DFT results

Within PET-OMAD-S (machine-learned potential), W2NbAl in P42/mmc, no. 131 is found to have a cell volume (Z = 2) of 125.8 Å³. Within HSE06 hybrid DFT, tetragonal SrSnO3 in I4/mcm is found to have a cell volume (20 atoms) of 263.6 Å³ and a volume per atom of 13.18 Å³. Within HISS+SOC, LaRu2GeP in I4mm, no. 107 is found to have a cell volume of 174.8 Å³ and a number of atoms in the cell of 10. Within r2SCAN meta-GGA, Cs2K7O3I3 in P4/mmm, no. 123 is found to have a cell volume of 486.9 Å³, a number of atoms in the cell of 15 and a volume per atom of 32.46 Å³. Within r2SCAN meta-GGA, AgCu2O4 in C2/m, no. 12 is found to have a cell volume (28 atoms) of 313.0 Å³. Within DFT (PBEsol), Si3C in Imm2 is found to have a cell volume (16 atoms) of 236.8 Å³. Mg3HgSe4 in R-3m was studied in r2SCAN meta-GGA, where its cell volume (hexagonal axes) equals 513.2 Å³ and its number of formula units Z equals 3. Within r2SCAN meta-GGA, ZrCu2Hg in Fm-3m, no. 225 is found to have a cell volume (16 atoms) of 255.5 Å³. CaCuP in P63/mmc was studied in r2SCAN+rVV10, where its cell volume equals 108.7 Å³ and its number of formula units Z equals 2. BaP3 in C2/m, no. 12 was studied in r2SCAN meta-GGA, where its cell volume equals 400.6 Å³ and its number of formula units Z equals 4. LaWB4 in Pbam, no. 55 was studied in r2SCAN+rVV10, where its cell volume (24 atoms) equals 276.5 Å³ and its volume per atom equals 11.52 Å³. Within r2SCAN+U, ZnMnO2 in P3m1, no. 156 is found to have a cell volume of 50.24 Å³ and a number of atoms in the cell of 4. Within MACE-MPA-0 (machine-learned potential), La2ZnMoO6 in R-3, no. 148 is found to have a cell volume (hexagonal axes, 30 atoms) of 393.0 Å³. Zr2Br7Cl in P1, no. 1 was studied in DFT-LDA, where its cell volume equals 292.3 Å³ and its number of formula units Z equals 1. Li2Si in R-3m, no. 166 was studied in DFT (PBE), where its cell volume (hexagonal axes) equals 300.4 Å³, its number of atoms in the cell equals 18 and its volume per atom equals 16.69 Å³. Within r2SCAN meta-GGA, ZnScGaTiO6 in P21/m, no. 11 is found to have a cell volume of 232.2 Å³ and a number of atoms in the cell of 20. zinc-blende AlAs in F-43m was studied in PET-OMAD-S (machine-learned potential), where its cell volume (Z = 4) equals 183.2 Å³ and its volume per atom equals 22.90 Å³. GeBi2Sb2I2 in R-3m, no. 166 was studied in rev-vdW-DF2, where its cell volume (hexagonal axes, 21 atoms) equals 704.5 Å³. Within DFT-LDA, Zn3TeSe2 in I212121 is found to have a cell volume of 506.9 Å³ and a number of atoms in the cell of 24. ZnGa2O4 in Cmcm, no. 63 was studied in DFT (PBEsol), where its cell volume equals 266.9 Å³, its number of formula units Z equals 4 and its volume per atom equals 9.531 Å³. Within DFT (PBE), KBiO2 in C2/c is found to have a cell volume of 325.6 Å³ and a number of atoms in the cell of 16. Li3V2O5 in P-1, no. 2 was studied in r2SCAN+U, where its cell volume equals 174.2 Å³ and its number of atoms in the cell equals 20. Within r2SCAN meta-GGA, Sr6NbO8 in Fm-3m, no. 225 is found to have a cell volume (Z = 4) of 1030 Å³ and a volume per atom of 17.17 Å³. Within r2SCAN meta-GGA, ScZn2Ga in Pnma is found to have a cell volume of 261.9 Å³, a number of atoms in the cell of 16 and a volume per atom of 16.37 Å³. PbF2 in P212121, no. 19 was studied in DFT (PBE), where its cell volume (Z = 4) equals 244.3 Å³ and its volume per atom equals 20.36 Å³. Within DFT (PBE), CoPtNi in Imm2, no. 44 is found to have a cell volume (6 atoms) of 75.84 Å³. MgCu4P2 in P42/mnm, no. 136 was studied in DFT (PBEsol), where its cell volume equals 186.5 Å³ and its number of formula units Z equals 2. Y4PSe2S in P2/m, no. 10 was studied in MACE-MPA-0 (machine-learned potential), where its cell volume (8 atoms) equals 185.1 Å³ and its volume per atom equals 23.14 Å³. Within DFT (PBE), HfZr3S8 in P1, no. 1 is found to have a cell volume of 248.7 Å³, a number of formula units Z of 1 and a volume per atom of 20.73 Å³. Within r2SCAN meta-GGA, Li3IrPd2 in P-6m2, no. 187 is found to have a cell volume (6 atoms) of 81.12 Å³. Within r2SCAN meta-GGA, Zr2SnGe in Pmc21, no. 26 is found to have a cell volume (8 atoms) of 167.5 Å³. AuSbTe in P-3m1, no. 164 was studied in r2SCAN+rVV10, where its cell volume (6 atoms) equals 151.3 Å³.